K4Ac7Cl25 (Pm) by HSEsol => net magnetization 0.00 μ_B/atom
LaPO4 (I41/a) by r2SCAN => net magnetization 0.00 μ_B/atom
Cs2PtO (P-3m1) by HSE06 => net magnetization 0.00 μ_B/atom
RbZn2(BO3)Cl2 (R32) by HSE06 => net magnetization 0.00 μ_B/atom
Sr2CoO4 (Ama2) by r²SCAN+U => net magnetization 0.00 μ_B/atom
Na2Ba2(O2)3 (I213) by r2SCAN => net magnetization 0.00 μ_B/atom
TaCoW2 (F-43m), +3% biaxial strain in the (001) plane by PBEsol (remark: not the ground state) => net magnetization 0.39 μ_B/atom
ScAlO3 (P63/mmc) by r2SCAN => net magnetization 0.00 μ_B/atom
LiLa2SbN4 (P21/m) by r²SCAN+rVV10 => net magnetization 0.00 μ_B/atom
Na2BeC4 (I-42d) by PBEsol => net magnetization 0.00 μ_B/atom
CuBS2 (P3m1) by r²SCAN+rVV10 => net magnetization 0.00 μ_B/atom
In2Ga4O9 (P63/mcm) by r2SCAN => net magnetization 0.00 μ_B/atom